First-principles data

## LaAu2ZnAl2 (P-3m1)
r²SCAN results
formation energy relative to the convex hull: 104 meV/atom
E_coh: 3.85 eV atom⁻¹
electronic DOS g(EF): 0.51 per eV per atom
bare Sommerfeld coefficient: 7.14 mJ/(mol K²)
density: 8.97 g/cc
SOC-corrected formation energy: -0.636 eV atom⁻¹

## intermetallic Hf₃Nb₂Sn₃ (P6₃/mcm)
r²SCAN results
formation energy relative to the convex hull: 0.0 meV/atom
E_coh: 5.60 eV atom⁻¹
electronic DOS g(EF): 0.66 per eV per atom
bare Sommerfeld coefficient: 12.40 mJ/(mol K²)
density: 10.74 g/cc
SOC-corrected formation energy: -0.389 eV atom⁻¹

## intermetallic HfRhZnAl (F4̄3m)
r²SCAN results
formation energy relative to the convex hull: 79 meV/atom
E_coh: 4.88 eV atom⁻¹
electronic DOS g(EF): 0.33 per eV per atom
bare Sommerfeld coefficient: 3.08 mJ/(mol K²)
density: 9.97 g/cc
SOC-corrected formation energy: -0.663 eV atom⁻¹

## TiMoB2 (Amm2)
r²SCAN results
formation energy relative to the convex hull: 0.0 meV/atom
E_coh: 6.54 eV atom⁻¹
electronic DOS g(EF): 0.17 per eV per atom
bare Sommerfeld coefficient: 1.60 mJ/(mol K²)
density: 6.70 g/cc

## yttrium nickel phosphide YNiP₂ (P4/nmm)
r²SCAN results
formation energy relative to the convex hull: 111 meV/atom
E_coh: 4.96 eV atom⁻¹
electronic DOS g(EF): 0.71 per eV per atom
bare Sommerfeld coefficient: 6.72 mJ/(mol K²)
density: 5.29 g/cc

## Zr4InGaC2 (P-6m2)
r²SCAN results
formation energy relative to the convex hull: 38 meV/atom
E_coh: 6.23 eV atom⁻¹
electronic DOS g(EF): 0.28 per eV per atom
bare Sommerfeld coefficient: 5.28 mJ/(mol K²)
density: 6.72 g/cc

## Y6AuP2Se3 (C2/m)
r²SCAN results
formation energy relative to the convex hull: 41 meV/atom
E_coh: 5.37 eV atom⁻¹
electronic DOS g(EF): 0.49 per eV per atom
bare Sommerfeld coefficient: 13.8 mJ/(mol K²)
density: 5.93 g/cc
SOC-corrected formation energy: -1.838 eV atom⁻¹

## Nb₆CP₂ (P2₁/c)
r²SCAN results
formation energy relative to the convex hull: 80 meV/atom
E_coh: 6.62 eV atom⁻¹
electronic DOS g(EF): 0.52 per eV per atom
bare Sommerfeld coefficient: 11.07 mJ/(mol K²)
density: 7.57 g/cc

## intermetallic La₂Ir₄CuGa₃ (P4̄m2)
r²SCAN results
formation energy relative to the convex hull: 43 meV/atom
E_coh: 5.57 eV atom⁻¹
electronic DOS g(EF): 0.41 per eV per atom
bare Sommerfeld coefficient: 9.7 mJ/(mol K²)
density: 11.78 g/cc
SOC-corrected formation energy: -0.676 eV atom⁻¹

## Sc₆BiP₂Te₃ (C2/m)
r²SCAN results
formation energy relative to the convex hull: 49 meV/atom
E_coh: 4.73 eV atom⁻¹
electronic DOS g(EF): 0.34 per eV per atom
bare Sommerfeld coefficient: 9.6 mJ/(mol K²)
density: 5.45 g/cc
SOC-corrected formation energy: -1.391 eV atom⁻¹

## intermetallic Ca₂ScIn₃ (Cmmm)
r²SCAN results
formation energy relative to the convex hull: 38 meV/atom
E_coh: 3.10 eV atom⁻¹
electronic DOS g(EF): 0.46 per eV per atom
bare Sommerfeld coefficient: 6.48 mJ/(mol K²)
density: 4.99 g/cc

## barium europium gold arsenide BaEuAu₂As₂ (P3̄m1)
r2SCAN+rVV10 results
formation energy relative to the convex hull: 0.0 meV/atom
E_coh: 4.13 eV atom⁻¹
electronic DOS g(EF): 0.09 per eV per atom
bare Sommerfeld coefficient: 1.32 mJ/(mol K²)
density: 9.22 g/cc
SOC-corrected formation energy: -1.076 eV atom⁻¹

## Ag4ZnPd3O8 (C2/m)
r²SCAN results
formation energy relative to the convex hull: 11 meV/atom
E_coh: 3.54 eV atom⁻¹
electronic DOS g(EF): 0.27 per eV per atom
bare Sommerfeld coefficient: 10.2 mJ/(mol K²)
density: 7.50 g/cc

## intermetallic La₂Cu₂Zn (Cmmm)
r²SCAN results
formation energy relative to the convex hull: 21 meV/atom
E_coh: 3.65 eV atom⁻¹
electronic DOS g(EF): 0.75 per eV per atom
bare Sommerfeld coefficient: 8.90 mJ/(mol K²)
density: 6.84 g/cc

## intermetallic TiPdAl (P6₃/mmc)
r²SCAN results
formation energy relative to the convex hull: 0.0 meV/atom
E_coh: 4.82 eV atom⁻¹
electronic DOS g(EF): 0.63 per eV per atom
bare Sommerfeld coefficient: 4.44 mJ/(mol K²)
density: 6.54 g/cc

## intermetallic HfIr₃Al₂ (P4/mmm)
r²SCAN results
formation energy relative to the convex hull: 12 meV/atom
E_coh: 6.87 eV atom⁻¹
electronic DOS g(EF): 0.23 per eV per atom
bare Sommerfeld coefficient: 3.24 mJ/(mol K²)
density: 15.27 g/cc
SOC-corrected formation energy: -1.031 eV atom⁻¹

## intermetallic Fe₂MoAl (P4/mmm)
r²SCAN results
formation energy relative to the convex hull: 174 meV/atom
E_coh: 4.67 eV atom⁻¹
electronic DOS g(EF): 0.67 per eV per atom
bare Sommerfeld coefficient: 6.36 mJ/(mol K²)
density: 7.38 g/cc

## intermetallic MnPd₆Cu (P4/mmm)
r²SCAN results
formation energy relative to the convex hull: 15 meV/atom
E_coh: 4.18 eV atom⁻¹
electronic DOS g(EF): 0.93 per eV per atom
bare Sommerfeld coefficient: 17.60 mJ/(mol K²)
density: 10.83 g/cc

## lanthanum yttrium antimonide La₃YSb₂ (Immm)
r2SCAN+rVV10 results
formation energy relative to the convex hull: 29 meV/atom
E_coh: 4.81 eV atom⁻¹
electronic DOS g(EF): 0.86 per eV per atom
bare Sommerfeld coefficient: 12.12 mJ/(mol K²)
density: 6.50 g/cc
SOC-corrected formation energy: -1.040 eV atom⁻¹

## intermetallic Rh₉PdPt₂ (P4/mmm)
r²SCAN results
formation energy relative to the convex hull: 38 meV/atom
E_coh: 5.35 eV atom⁻¹
electronic DOS g(EF): 1.46 per eV per atom
bare Sommerfeld coefficient: 41.4 mJ/(mol K²)
density: 13.99 g/cc
SOC-corrected formation energy: 0.016 eV atom⁻¹

## barium bismuth antimonide BaBiSb (P2₁/m)
r2SCAN+rVV10 results
formation energy relative to the convex hull: 0.0 meV/atom
E_coh: 3.39 eV atom⁻¹
electronic DOS g(EF): 0.12 per eV per atom
bare Sommerfeld coefficient: 0.84 mJ/(mol K²)
density: 7.14 g/cc
SOC-corrected formation energy: -0.874 eV atom⁻¹

## Y2OS (P4/nmm)
r²SCAN results
formation energy relative to the convex hull: 90 meV/atom
E_coh: 6.19 eV atom⁻¹
electronic DOS g(EF): 0.14 per eV per atom
bare Sommerfeld coefficient: 1.28 mJ/(mol K²)
density: 4.55 g/cc

## intermetallic La₄MgFe (Immm)
r²SCAN results
formation energy relative to the convex hull: 109 meV/atom
E_coh: 3.63 eV atom⁻¹
electronic DOS g(EF): 1.03 per eV per atom
bare Sommerfeld coefficient: 14.64 mJ/(mol K²)
density: 5.60 g/cc

## intermetallic La₃Co₂Ni₄ (C2/m)
r²SCAN results
formation energy relative to the convex hull: 80 meV/atom
E_coh: 4.56 eV atom⁻¹
electronic DOS g(EF): 0.49 per eV per atom
bare Sommerfeld coefficient: 10.44 mJ/(mol K²)
density: 7.30 g/cc